r²SCAN+rVV10 with HSE06 band edges gives the sulfur vacancy (V_S) in MgHg2S3 in Imm2 (site 4d at 0 0.16 0.25, in the growth that favours it most) a defect formation energy at mid-gap of 1.15 eV. r²SCAN predicts that Mn4AuAlC2 in P-6m2 has an average volume per atom of 11.8 Å3/atom. r²SCAN gives NiAl2 in C2/m a lattice constant a of 13.34 Å, a b lattice parameter of 2.779 Å, a c lattice constant of 4.460 Å, a theoretical density of 4.707 g/cc, an average nearest-neighbor distance ⟨dNN⟩ of 2.477 Å and a lattice angle β of the conventional cell of 106.0 degrees. mBEEF gives La5LiS8 in I-4 a ΔEf of -2.31 eV atom⁻¹. HSE06 predicts that CaCd2Se3 in Imm2 has a calculated smallest direct band-gap energy Eg,dir of 2.38 eV. r²SCAN + spin-orbit coupling predicts that laitakarite (Bi4Se3) in R-3m (remark: The undoped crystal's own electrons and holes change the coefficient by 10 μV/K or more up to 10²⁰ per cm³ at 300 K, up to 10²⁰ at 600 K and up to 10²¹ at 900 K, and the second set's often at heavier doping and lower temperature too. Those values, of which some even have their sign reversed, hang on the overlap, and on giving electrons and holes the same relaxation time. r2SCAN can close a real gap. HSE06 gives these bands no gap) has a Seebeck coefficient S (undoped, DOS scattering, 300 K) of 9 μV/K and a Seebeck coefficient S (undoped, DOS scattering, 600 K) of 12 μV/K. PET-MAD-S 1.6+D3(BJ) (machine-learned potential) predicts that CsHS in P21/m (remark: without LO-TO splitting) has a highest optical phonon frequency at Γ of 2630 cm-1. r²SCAN+rVV10 gives C19H9F6O3P in R-3c a formation energy relative to the convex hull of 194 meV atom⁻¹, a cohesive energy of 5.50 eV atom⁻¹ and a theoretical density of 1.85 g/cc. r²SCAN predicts that Mg2In2Te5 in P-3m1 has a theoretical density of 5.09 g/cc, a signed distance to the hull of all other phases (positive above) of 32 meV atom⁻¹ and a cohesive energy of 2.87 eV atom⁻¹. HSE06 predicts that C4H12Cu3N20 in P-1 has a calculated smallest direct band-gap energy Eg,dir of 2.54 eV. r²SCAN gives IrCuZn in C2/m an iridium 5d density of states at the Fermi energy per eV per iridium atom of 0.67, a copper 3d density of states at the Fermi energy per eV per copper atom of 0.11 and a zinc 3d density of states at the Fermi energy per eV per zinc atom of 0.012. r²SCAN+rVV10 predicts that AgBiPtTe3 in Pnma has a N(EF) including spin-orbit coupling of 0.22 per eV per atom. r²SCAN gives Ca2MgTeO6 in P21/c a bulk/shear modulus ratio of 1.71, a longitudinal acoustic velocity of 7.32 km s⁻¹, a transverse speed of sound of 4.20 km s⁻¹, a Debye-averaged speed of sound of 4.66 km s⁻¹, a Debye temperature TD of 612 K and a κL,min of 1.7 W/m·K. r²SCAN gives Ba4Au9Al13 in P-6m2 a width of the hyperbolic region of 0.00 eV and a mean imaginary part of the interband dielectric function from 800 to 2500 nm of 43. r²SCAN predicts that VCuSb in I4/mmm has a real part of the dielectric function at 633 nm of 6.1 and an imaginary permittivity ε″ at 633 nm of 16. r²SCAN+U shifted to the HSE06 gap gives Sr11LaFe6Mo6O36 in P1 a static refractive index n(0) of 2.52, a high-frequency relative permittivity of 6.33, a refractive index at 589 nm of 2.17, a zero-frequency electronic birefringence Δn(0) of 0.077, a 589 nm birefringence of 0.332 and an energy at which direct absorption first reaches 1 per micrometre of 1.35 eV.